Simulation summary

Calculations on Al on Mg's site in MgCdTe2 (Pmc21) with HSE (remark: further charges may be stable) yield a (1+/1−) level relative to the valence band maximum of 2.37 eV and a (1+/1−) level's depth below the conduction band minimum of 0.04 eV.

Calculations on C on the O site (C_O) in amorphous O-In-Ga-Zn (14.3 at.% In, 14.3 at.% Ga and 14.3 at.% Zn, balance O) (site average) with r²SCAN (remark: the same calculation in HSE06 failed its lab check; a learned potential made the glass) yield a (0/2−) level relative to the valence band maximum of 1.92 eV.

With r2SCAN with HSE06 band edges, we obtain for sulfur incorporated on the oxygen sublattice in Ag₂W₂O₇ (P-1, triclinic) (2i Wyckoff site with reduced coordinates (0.17, 0.51, 0.7)) a (2+/1+) level relative to the valence band maximum of 0.37 eV, a (2+/1+) level's depth below the conduction band minimum of 2.48 eV, a (1+/0) level relative to the valence band maximum of 0.45 eV and a (1+/0) level's depth below the conduction band minimum of 2.41 eV.

With DD-RSH-CAM, we obtain for lithium incorporated on the magnesium sublattice in normal spinel Mg₂TiO₄ (remark: further charges may be stable) a (0/1−) level relative to the valence band maximum of 2.27 eV and a (0/1−) level's depth below the conduction band minimum of 6.03 eV.